First-principles data

Calculations on Mg2NF in I41/amd with r2SCAN meta-GGA yield a bulk modulus of 113 GPa.
With r2SCAN meta-GGA, we obtain for a random alloy of Te0.938Se0.062O3 in R-3c a mixing energy of 4.3 meV/atom, an interaction parameter of 0.296 eV per shared site, a density of 6.28 g/cm³ and a volume above Vegard's law of 0.0 %.
Calculations on HgCl2 in Pnma with r2SCAN+rVV10 yield an energy above hull of 0.0 meV/atom, a cohesive energy of 1.97 eV/atom, a density of 5.70 g/cm³ and a formation energy with spin-orbit coupling of -0.841 eV/atom. In the lab, HgCl2 (Pnma) shows a cohesive energy of 529 kJ/mol (enthalpy of atomisation at 298 K), a density of 5.44 g/cm³ (orthorhombic, 298 K) and a formation enthalpy of -224.3 kJ/mol, or -0.7749 eV/atom (298.15 K).
With r2SCAN meta-GGA, we obtain for Sc3Mn2Ga6 in Pnma (remark: the magnetic order is undecided) a net magnetic moment of 0.00 μB per atom.
Calculations on Ti2MnFe in P4/mmm (P4/mmm order with 67% unlike pairs) with GGA-PBEsol yield a net magnetic moment of 0.10 μB per atom.
With r2SCAN meta-GGA, we obtain for CsUTaO6 in Imma a nearest neighbours (Ta–O) of 1.95 Å, a nearest neighbours (U–O) of 2.06 Å and a nearest neighbours (Cs–O) of 3.32 Å.
With r2SCAN meta-GGA, we obtain for Ti5RhZn4 in P4/mmm a states at the Fermi level per eV per atom of its element (Ti 3d) of 0.80, a states at the Fermi level per eV per atom of its element (Rh 4d) of 0.71 and a states at the Fermi level per eV per atom of its element (Zn 3d) of 0.011.
With HSE06 hybrid DFT, we obtain for BiMgO(PO4) in P21/c a computed band gap of 5.36 eV.
With r2SCAN meta-GGA, we obtain for La2CuZn4Ga3 in P-4m2 a states at the Fermi level per eV per atom of its element (La 5d) of 0.81, a states at the Fermi level per eV per atom of its element (La 4f) of 0.081, a states at the Fermi level per eV per atom of its element (Cu 3d) of 0.10, a states at the Fermi level per eV per atom of its element (Zn 3d) of 0.013, a states at the Fermi level per eV per atom of its element (Ga 4s) of 0.024 and a states at the Fermi level per eV per atom of its element (Ga 4p) of 0.35.
Calculations on NaLuP2O6 in R3 with r2SCAN meta-GGA yield a mean electron effective mass of 1.17 electron masses.
With r2SCAN meta-GGA, we obtain for GdRu4B4 in I41/acd an elastic constant (C11) of 430 GPa, an elastic constant (C12) of 154 GPa, an elastic constant (C13) of 178 GPa, an elastic constant (C33) of 417 GPa, an elastic constant (C44) of 117 GPa and an elastic constant (C66) of 93.1 GPa.
Calculations on FeVO4·H2O in P-1 with r2SCAN+U and HSE06 yield an electronic permittivity of 4.06, an ionic permittivity of 7.89, a refractive index of 2.01, a birefringence of 0.093, a reflectance below the gap of 0.113 and an electronic polarisability of 11.5 Å³ per formula unit.